First-principles data

According to DFT-HSE06, a Hᵢ-Hf_Y pair in cubic O₃Y₂ in Ia3̄ has a (2+/0) CTL above the VBM of 3.17 eV, a (2+/0) CTL below the CBM of 2.49 eV, a (0/-) CTL above the VBM of 5.33 eV and a (0/-) CTL below the CBM of 0.33 eV. According to DFT-r2SCAN, CuGe₃La in P2/m has a color coordinate L* of 79, a CIELAB a* of 1, a CIELAB b* of 1 and a CIELAB chroma of 1. According to r²SCAN+rVV10, a film of C49 ZrSi₂ (010) on TaN (101̄0) (P6̄m2) has a separation work of 2.74 J m-2 and a shortest interatomic distance across the interface of 2.17 angstrom. According to DFT-r2SCAN, the (010) surface of Cd2P3I in C2/c (13.9 Å film) has a surface electron affinity of 4.19 eV. According to DFT-r2SCAN, BiBr₆Li₂Na in R3̄ ((0001) plane strained biaxially by +2.25%) has a calculated smallest direct gap of 3.840 eV. At the PBEsol+U level, Ba₅Ir₂O₁₀ in C222₁ shows a highest polar longitudinal optical phonon frequency of 701 cm⁻¹. According to r²SCANh, Ga₂LiPS₂ in Cmc2₁ has a calculated minimum direct energy gap of 2.84 eV, a calculated band gap with SOC of 2.84 eV, a density of 3.33 g/cm3 and a decomposition energy (negative if stable) of 13 meV/atom. According to r²SCAN+U, AgCl₆LiPu in P3̄1c has an energy above the convex hull of 0.0 meV/atom and a density of 4.22 g/cm3. According to DFT-r2SCAN, ordered Ga₀.₅Al₀.₅O in R3̄m has a Pugh's ratio B/G of 1.33, a longitudinal sound velocity v_L of 8.27 km/s, a v_t of 5.07 km/s, an average sound velocity of 5.60 km/s, a θ_D of 766 K and a minimum lattice contribution to the thermal conductivity of 2.2 W/m·K. According to r²SCAN+rVV10, a film of orthorhombic SnS (100) on tetragonal Ca₄As₂O (101) has a separation work of 0.808 J m-2, a shortest interatomic distance across the interface of 2.72 angstrom and an interfacial dipole energy of 1.26 eV. According to DFT-r2SCAN, gurimite (Ba₃O₈V₂) (remark: without LO-TO splitting) has a maximum zone-center phonon frequency (no LO-TO splitting) of 872 cm⁻¹. According to DFT-r2SCAN, the (111) surface of Heusler MnNi₂Sb (terminated by a half-occupied layer of Sb over Ni) has a magnetic moment within the atomic spheres of the uppermost Mn atoms of 3.88 Bohr magnetons. According to r²SCAN+rVV10, ordered MgSe₀.₅S₀.₅ in P4̄m2 has a density of 2.74 g/cm3, a decomposition energy (negative if stable) of 48 meV/atom and a cohesive energy of 3.89 eV/atom. At the r²SCAN+D3 level, B2 GdRh shows a magnetization M of 3.48 μ_B/atom. Experiment gives GdRh (phase not stated) a saturation moment per atom of 3.3 μB (4.2 K). At the DFT-r2SCAN level, Al₄PdRhSc₂ in Amm2 shows a mean Sc Bader volume of 11.7 Å3, a mean Rh Bader volume of 32.9 Å3, a mean Pd Bader volume of 31.1 Å3 and a mean Al Bader volume of 12.4 Å3. At the DD-r²SCANH with spin-orbit coupling level, orthorhombic LaO₃Sc shows an energy by which the lowest direct gap exceeds the band gap with the DD-r2SCANH functional of 0.00 eV. According to r²SCAN+U, F₆FeMnV in C2 has a density of 4.13 g/cm3 and a decomposition energy (negative if stable) of 42 meV/atom. According to optB88-vdW, CuHfTiZn in P4mm has an electronic density of states near the Fermi level (within about 0.2 eV) of 0.434 states/eV per atom and a Fermi velocity averaged over the Fermi surface of 4.252 10⁵ m/s. At the DFT-r2SCAN level, La2Pd6Cu in C2/m shows a closest Pd–Cu contact distance of 2.51 angstrom and a closest La–Pd contact distance of 2.96 angstrom. At the DFT-PBEsol level, Bi₂S₂Sb in C2/m shows a ΔH_f of -0.22 eV/atom. At the DFT-r2SCAN level, Y2ScIrGa3Ge2 in Amm2 shows a color coordinate L* of 76, a CIELAB a* of 2, a CIELAB b* of -2 and a CIELAB chroma of 3. At the DFT-r2SCAN level, Fe₁₃Pr₆Zn in I4/mcm shows a number of 5d electrons per praseodymium atom in filled states of 2.5, a Pr 5d-band center vs. E_F (occupied states) of -1.37 eV, a number of 3d electrons per iron atom in filled states of 6.7, a Fe 3d-band center vs. E_F (occupied states) of -2.55 eV, a number of 3d electrons per zinc atom in filled states of 9.9 and a Zn 3d-band center vs. E_F (occupied states) of -6.99 eV. According to r²SCAN with spin–orbit coupling, conduction-band electrons in Cd₂OS in Cm (remark: The undoped crystal's own electrons and holes change the coefficient by 10 μV/K or more up to 10¹⁸ per cm³ at 900 K, and the second set's often at heavier doping and lower temperature too. Those values hang on the gap, and on giving electrons and holes the same relaxation time. r2SCAN usually makes a gap too narrow. HSE06 gives these bands a gap of 1.19 eV) has a 600 K Seebeck coefficient when doped to 1e+18 carriers per cubic centimeter of -310 uV/K, a 600 K Seebeck coefficient when doped to 1e+19 carriers per cubic centimeter of -142 uV/K and a 600 K Seebeck coefficient when doped to 1e+20 carriers per cubic centimeter of -48 uV/K. At the DFT-r2SCAN level, As₂LaLi₃ in P3̄m1 shows a ΔH_f of -1.18 eV/atom. At the r²SCAN+rVV10 level, NiAs-type MgTe in P6₃/mmc shows a vibrational Helmholtz free energy at 50 K of 25 meV/atom, a vibrational Helmholtz free energy at 100 K of 20 meV/atom, a vibrational Helmholtz free energy at 200 K of -2 meV/atom, a vibrational Helmholtz free energy at 298 K of -37 meV/atom, a vibrational Helmholtz free energy at 600 K of -185 meV/atom and a vibrational Helmholtz free energy at 1000 K of -441 meV/atom. According to HSE06 with spin–orbit coupling, electrons in Ga2TeSe4 in I4/m has a max. power factor/τ (T = 300 K) of 15 ×10¹⁰ W/(m K² s), a max. power factor/τ (T = 600 K) of 43 ×10¹⁰ W/(m K² s) and a max. power factor/τ (T = 900 K) of 65 ×10¹⁰ W/(m K² s). According to DFT-r2SCAN, BaLaNi₄Si₂ in P6̄m2 has an average Bader charge of Ba of 1.15 e, an average Bader charge of La of 1.46 e, an average Bader charge of Ni of -0.55 e and an average Bader charge of Si of -0.20 e. At the optB88-vdW level, AuLi₂ in Immm (remark: doubtful: it relaxed to a cell whose proportions differ from the given one's by over 8%) shows a ΔH_f of -0.49 eV/atom. According to r²SCAN+rVV10, P₃Rb₂ in Fmmm has a number of 4p electrons per rubidium atom in filled states of 6.0, a centre of gravity of the occupied Rb 4p states with respect to the top of the valence band of -12.00 eV, a number of 3p electrons per phosphorus atom in filled states of 3.8 and a centre of gravity of the occupied P 3p states with respect to the top of the valence band of -3.45 eV. According to r²SCAN+U, Mn₃NbO₈ in Cc has a magnetization M of 0.00 μ_B/atom. At the BLYP level, Pb2Ge3C in P3m1 (remark: doubtful: it includes the strain energy of another functional's geometry) shows a ΔH_f of 0.55 eV/atom. According to r²SCAN+rVV10, Cs₂FeTe₃ in Cmcm has a closest Fe–Te contact distance of 2.53 angstrom and a closest Cs–Te contact distance of 3.85 angstrom.